Computed values

SrAl$_{2}$GeO$_{6}$ (space group C2/c, #15) | r²SCAN | root mean square displacement (RMSD) of Ge along the crystallographic a axis at 298 K 0.091 Å | root mean square displacement (RMSD) of Ge along the crystallographic b axis at 298 K 0.083 Å | root-mean-square displacement of germanium along the c axis at 298 K 0.077 Å | root mean square displacement (RMSD) of O along the crystallographic a axis at 298 K 0.107 Å | root mean square displacement (RMSD) of O along the crystallographic b axis at 298 K 0.113 Å | root-mean-square displacement of oxygen along the c axis at 298 K 0.094 Å